DFT results

When RhFe$_{2}$Sr$_{3}$O$_{9}$ (#164) is calculated with r²SCAN+U, the 3d orbital population per Fe atom (occupied states) is 5.7, the VBM-referenced center of mass of the occupied Fe 3d partial DOS is -5.05 eV, the 4d orbital population per Rh atom (occupied states) is 6.5, the VBM-referenced center of mass of the occupied Rh 4d partial DOS is -4.94 eV, the 2p orbital population per O atom (occupied states) is 5.1 and the VBM-referenced center of mass of the occupied O 2p partial DOS is -2.34 eV.